crystal, symmetry, system, theory, remark, result
orthorhombic CaAl4Te7, "Pmn21, No. 31", -, r2SCAN+rVV10, without LO-TO splitting, highest zone-center phonon 364 cm-1
orthorhombic Cu2HgSiSe2S2, "Fmm2, No. 42", p-type transport, r2SCAN + SOC, "The undoped crystal's own electrons and holes change the coefficient by 10 μV/K or more up to 10¹⁸ per cm³ at 600 K and up to 10¹⁹ at 900 K, and the second set's often at heavier doping and lower temperature too. Those values, of which some even have their sign reversed, hang on the gap, and on giving electrons and holes the same relaxation time. r2SCAN usually makes a gap too narrow. HSE06 gives these bands a gap of 1.30 eV", Seebeck coefficient at 600 K (doping 1e+18 per cm³) 473 μV/K; Seebeck coefficient at 600 K (doping 1e+19 per cm³) 543 μV/K; Seebeck coefficient at 600 K (doping 1e+20 per cm³) 353 μV/K; Seebeck coefficient at 600 K (doping 1e+21 per cm³) 178 μV/K
γ-TaON, -, -, r²SCAN, -, electron Frohlich coupling 1.77; electron polaron binding 159 meV; mean longitudinal polar phonon 88 meV
La2NiAu2, C2/m, -, r²SCAN, -, formation energy -0.71 eV/atom
Ca2RuGa3, P63/mmc, -, r²SCAN, -, "resistivity at 300 K of a square wire 8 nm wide in r2SCAN, with any correction for spin-orbit coupling 71.3 μΩ cm; Drude lifetime of the electrons at 300 K 7.81 fs; phonon-limited resistivity at 77 K by Ziman's formula in r2SCAN, with any correction for spin-orbit coupling 10.31 μΩ cm; plasma energy in r2SCAN 3.21 eV; rise of the phonon-limited resistivity with temperature at 300 K in r2SCAN, with any correction for spin-orbit coupling 0.356 % per K; ratio of the highest to the lowest resistivity by direction in r2SCAN, with any correction for spin-orbit coupling 1.23"
triclinic RaGa2SiSe6, "P1, No. 1", -, r2SCAN+rVV10, -, mean Bader charge (Ra) 1.57 e; mean Bader charge (Ga) 1.06 e; mean Bader charge (Si) 2.23 e; mean Bader charge (Se) -0.99 e
Ga2TeSe, P63mc, -1.6% biaxial strain in the (0001) plane, r2SCAN+D3(BJ), -, lattice constant a 3.855 Å; lattice constant c 16.65 Å; density 5.362 g/cm³; mean distance to the nearest neighbour 2.485 Å; shortest distance from Te to its first shell of neighbours 2.603 Å; longest distance from Te to its first shell of neighbours 2.603 Å
rhombohedral RbTlO, "R3m, No. 160", -, GGA-PBEsol, -, elastic constant C13 13.69 GPa; elastic constant C33 53.38 GPa; elastic constant C44 11.55 GPa; Poisson's ratio (Hill average) 0.288; longitudinal speed of sound in a polycrystal 2.549 km/s; transverse speed of sound in a polycrystal 1.391 km/s
monoclinic C4H16ClN8NpO6, "C2/c, No. 15", -, r2SCAN+rVV10, -, "electrons per atom (filled shells, Np 6d) 1.6; band centre from the valence band top (filled shells, Np 6d) -4.67 eV; electrons per atom (filled shells, Np 5f) 3.9; band centre from the valence band top (filled shells, Np 5f) -1.37 eV; electrons per atom (filled shells, C 2p) 1.6; band centre from the valence band top (filled shells, C 2p) -7.73 eV"
V2AuC, R-3m, -, r²SCAN, -, absorption of a small sphere in water (400 to 700 nm) 15 μm²/μm³; absorption of a small sphere in water (700 to 1350 nm) 4.5 μm²/μm³
SrCu(TeO3)2, C2/c, -, r2SCAN shifted to the HSE06 gap, -, onset of direct absorption at 1 per μm 3.79 eV; computed onset above band gap 0.00 eV; onset of direct absorption at 10 per μm 3.80 eV; direct absorption at 589 nm 0.00 per μm; efficiency of an ideal solar cell 0.5 μm thick by direct absorption 0.2 %
monoclinic Cu2NiCl6, "C2/m, No. 12", -, r2SCAN+U, -, shear modulus 16 GPa; Young's modulus 39 GPa
LiCaNiF6, P-31c, "neutral F vacancy, F-rich", r2SCAN+U, -, formation energy 2.05 eV
triclinic Gd3CuO6, "P-1, No. 2", -, r²SCAN, -, formation energy -2.97 eV/atom
CaCo2Si2, I4/mmm, -, r²SCAN, -, highest mode slope 3.8 cm-1/GPa; highest mode Gruneisen parameter 1.10; least Gruneisen parameter of modes from 50 cm-1 0.85; bulk modulus 116 GPa
trigonal W4CoRhAl6, "P-3m1, No. 164", -, DFT-LDA, -, density of states within about 0.4 eV of the Fermi level 0.467 states/eV per atom